Calculated properties

Compound; Symmetry; Theory; Result
hexagonal Mg19Sr5Ge12; P-62m; r2SCAN meta-GGA; "energy above hull 1 meV/atom; cohesive energy 2.92 eV/atom; states at Fermi level 0.06 per eV per atom; unenhanced Sommerfeld coefficient 5.0 mJ/(mol K²); density 3.63 g/cm³"
orthorhombic NiNbAs2; Pnma; PBEsol+DMFT at 600 K with a fixed double counting; "magnetic ions' share of the states at the poorer edge of the gap by DMFT, taken as 0 if there is no gap or a wide band sets it 0.00 %; electronic heat capacity coefficient by DMFT 4.04 mJ/(mol K²)"
BaZn3Sn4O12; Im-3; r2SCAN meta-GGA; "isochoric heat capacity (50 K) 64 J/(mol K); isochoric heat capacity (100 K) 170 J/(mol K); isochoric heat capacity (200 K) 320 J/(mol K); isochoric heat capacity (298 K) 394 J/(mol K); isochoric heat capacity (600 K) 468 J/(mol K); isochoric heat capacity (1000 K) 486 J/(mol K)"
monoclinic Pd2O2F3; C2/c; r2SCAN meta-GGA; "vibrational entropy (50 K) 7.7 J/(mol K); vibrational entropy (100 K) 30.8 J/(mol K); vibrational entropy (200 K) 88.2 J/(mol K); vibrational entropy (298 K) 138.6 J/(mol K); vibrational entropy (600 K) 245.7 J/(mol K); vibrational entropy (1000 K) 331.1 J/(mol K)"